{"compound": "Co1 Ni1 Ru1 Si6", "space_group": "I4mm", "method": "GGA-PBEsol", "volume of the conventional unit cell [Å³]": 241.9, "number of formula units Z": 2}
{"compound": "Sr3Ni2Ge4", "space_group": "C2/m", "method": "r²SCAN", "unit-cell volume [Å³]": 417.4, "number of formula units Z": 2}
{"compound": "ruthenium diselenide (RuSe2)", "space_group": "P6_3/mmc", "method": "PBE+D3(BJ)", "unit cell volume [Å³]": 117.7, "number of formula units Z": 2}
{"compound": "Ga2 La1 Ni1", "space_group": "Cmmm", "method": "r²SCAN", "volume of the unit cell (Z = 4) [Å³]": 315.3}
{"compound": "O4 Sb1 Sc1", "space_group": "P2_1/c", "method": "GGA-PBEsol", "unit-cell volume [Å³]": 142.5, "number of atoms in the cell": 12}
{"compound": "Sr2Al3Ge", "space_group": "Pmm2", "method": "r²SCAN", "conventional cell volume [Å³]": 161.6, "number of formula units Z": 1}
{"compound": "Hg5 S1 Te5 Zn1", "space_group": "P3m1", "method": "GGA-PBEsol", "cell volume V [Å³]": 381.6, "number of atoms in the cell": 12, "volume per atom [Å³]": 31.80}
{"compound": "O6 Si2 Sn1", "space_group": "C2/c", "method": "SevenNet-0 (machine-learned potential)", "unit cell volume (36 atoms) [Å³]": 453.8, "volume per atom [Å³]": 12.61}
{"compound": "Cd2 Mg2 Se3 Te1", "space_group": "Cm", "method": "LAK", "cell volume [Å³]": 482.5, "number of formula units Z": 2, "volume per atom [Å³]": 30.16}
{"compound": "Am2OI3", "space_group": "C2/m", "method": "r2SCAN+rVV10", "unit cell volume [Å³]": 770.9, "number of atoms in the cell": 24}
{"compound": "AlBNSb", "space_group": "P3m1", "method": "rev-vdW-DF2", "unit cell volume (4 atoms) [Å³]": 63.94}
{"compound": "quaternary Heusler MnFeCoGa", "method": "r²SCAN", "conventional cell volume [Å³]": 194.1, "number of formula units Z": 4, "volume per atom [Å³]": 12.13}
{"compound": "Ba1 Ca2 O9 Ti3", "space_group": "Cmmm", "method": "LDA", "unit-cell volume (Z = 2) [Å³]": 344.1}
{"compound": "cesium hexafluoroaurate(V) (CsAuF6)", "space_group": "R-3", "method": "PET-MAD-S 1.6 (machine-learned potential)", "unit cell volume (hexagonal axes, 24 atoms) [Å³]": 426.6}
{"compound": "Al4 Ce1 Ir1 Si2", "space_group": "P4/mmm", "method": "GGA-PBE", "cell volume V (Z = 1) [Å³]": 144.1, "volume per atom [Å³]": 18.01}
{"compound": "Hf3Ta2WN6", "space_group": "P3m1", "method": "r²SCAN", "conventional cell volume [Å³]": 131.4, "number of formula units Z": 1}